Crystal; Symmetry; Method; Remark; ΔE_f [eV per atom]
EuAg2Zn3; P6/mmm; DFT-r2SCAN; -; -0.24
Ti2Si5C7; R3m; BLYP; doubtful: it includes the strain energy of another functional's geometry; -0.23